Within HSE, Cs2Os2O3(PO4)2 [R32] is found to have a net magnetic moment of 0.00 μB/formula unit.
VSi₂O₆ [C2/c, no. 15] was studied in r2SCAN+U (remark: the magnetic order is undecided), where its net magnetic moment per f.u. equals 1.00 μ_B.
Within vdW-DF3-opt2, LuSbBr₃ [P-3, no. 147] is found to have a total magnetic moment of 0.00 μB per formula unit.
Within r²SCAN, NaCd₂PuO₆ [R3, no. 146] is found to have a magnetic moment per formula unit of 1.0 μB.
Within r²SCAN, Li2AuPSe4 [I-4] is found to have a net magnetic moment of 0.00 μB/formula unit.
Cr₂Co₃Ir₃ [Fmmm, no. 69] was studied in r²SCAN (remark: doubtful), where its total spin moment equals 0.32 μB/formula unit.
Mn₂TiGa [Fm-3m, no. 225] was studied in r²SCAN, where its net magnetic moment equals 4.79 μB per formula unit.
V₄SiO₆ [Pnma, no. 62] was studied in r2SCAN+U, where its magnetic moment equals 0.00 μB per formula unit.
Co₃FeNbTe₄ [Cm, no. 8] was studied in r²SCAN, where its total spin moment per formula unit equals 0.00 μB.
La4Zn3Bi8 [I-42m] was studied in r²SCAN, where its magnetic moment per formula unit equals 0.00 μB.
Gd₂ZnGeO₆ [P2₁/c, no. 14] was studied in r²SCAN, where its total moment μ_tot equals 0.00 μB per formula unit.
LaCI [C2/m] was studied in r2SCAN+rVV10, where its total spin moment equals 0.00 μB/formula unit.
ThSnSe [P4/nmm, no. 129] was studied in r²SCAN, where its magnetic moment per formula unit equals 0.00 μB.
Within r2SCAN+rVV10, BaThO3 [Pnma] is found to have a total magnetic moment of 0.00 μB per formula unit.
Within r²SCAN, CrNi3Pt [C2/m] is found to have a magnetic moment of 2.13 μB per formula unit.
Within GGA-PBE, Ge(SeO3)2 [P21/c] is found to have a net magnetic moment of 0.00 μB/formula unit.